crystal & symmetry & method & result \\
\hline
hexagonal BaSr$_{2}$Y$_{6}$O$_{12}$ & P$\bar{6}$ & r²SCAN & nearest-neighbour bond length d(Y–O) 2.22 Å; nearest-neighbour bond length d(Sr–O) 2.54 Å; nearest-neighbour bond length d(Ba–O) 2.79 Å \\
monoclinic C$_{14}$H$_{14}$CuIN$_{2}$O$_{2}$ & Pc & r²SCAN+rVV10 & calculated smallest direct gap 0.92 eV; bandgap calculated with spin–orbit coupling (SOC) 0.89 eV \\